Simulation summary

compound  space group  method  result
Pb₃SiC  Ima2, No. 46  PET-OMAD-S (machine-learned potential)  unit cell volume (Z = 4) 453.7 Å³
WSSe  P3̄m1, No. 164  PET-MAD-S 1.6+D3(BJ) (machine-learned potential)  unit cell volume 231.4 Å³; number of formula units Z 4
Cs3Ca2PbI9  P-3m1  r2SCAN+rVV10  unit cell volume (15 atoms) 704.5 Å³
Sn₇Nb₁₂O₄₄  P1̄, No. 2  r2SCAN meta-GGA  unit cell volume 771.1 Å³; number of formula units Z 1